1. In1 Mg1 Ni4 (space group F-43m, cubic): r²SCAN hull distance 25 meV per atom, cohesive energy of the solid 3.92 eV atom⁻¹, density of states at the Fermi energy 0.89 per eV per atom, band-structure Sommerfeld coefficient γ_band 12.66 mJ/(mol K²), ρ 7.89 g/cc
2. ordered Mn2Ga0.5Al2.5 (space group C2/m, monoclinic): r²SCAN hull distance 67 meV per atom, cohesive energy of the solid 3.58 eV atom⁻¹, density of states at the Fermi energy 0.42 per eV per atom, band-structure Sommerfeld coefficient γ_band 4.95 mJ/(mol K²), ρ 4.66 g/cc
3. PtAu2Sn2Sb2 (space group C2/m): r²SCAN hull distance 77 meV per atom, cohesive energy of the solid 3.67 eV atom⁻¹, density of states at the Fermi energy 0.44 per eV per atom, band-structure Sommerfeld coefficient γ_band 7.28 mJ/(mol K²), ρ 10.88 g/cc, formation energy with SOC -0.222 eV atom⁻¹
4. Cu6 Na1 Se4 (space group R-3m, rhombohedral): r²SCAN hull distance 43 meV per atom, cohesive energy of the solid 3.44 eV atom⁻¹, density of states at the Fermi energy 0.34 per eV per atom, band-structure Sommerfeld coefficient γ_band 8.8 mJ/(mol K²), ρ 6.16 g/cc
5. Sn4 Y5 (space group P63/mcm, hexagonal): r²SCAN hull distance 70 meV per atom, cohesive energy of the solid 4.56 eV atom⁻¹, density of states at the Fermi energy 0.55 per eV per atom, band-structure Sommerfeld coefficient γ_band 11.70 mJ/(mol K²), ρ 6.14 g/cc, formation energy with SOC -0.824 eV atom⁻¹
6. SrCa2Pd8Pt (space group R-3m): r²SCAN hull distance 0.0 meV per atom, cohesive energy of the solid 4.32 eV atom⁻¹, density of states at the Fermi energy 0.67 per eV per atom, band-structure Sommerfeld coefficient γ_band 18.8 mJ/(mol K²), ρ 9.05 g/cc, formation energy with SOC -0.611 eV atom⁻¹
7. Ca3Pd3Ga8 (space group Immm): r²SCAN hull distance 16 meV per atom, cohesive energy of the solid 3.60 eV atom⁻¹, density of states at the Fermi energy 0.28 per eV per atom, band-structure Sommerfeld coefficient γ_band 9.4 mJ/(mol K²), ρ 6.36 g/cc
8. Cu1 Ge3 La2 Pd4 (space group P-4m2, tetragonal): r²SCAN hull distance 7 meV per atom, cohesive energy of the solid 4.78 eV atom⁻¹, density of states at the Fermi energy 0.52 per eV per atom, band-structure Sommerfeld coefficient γ_band 12.3 mJ/(mol K²), ρ 8.53 g/cc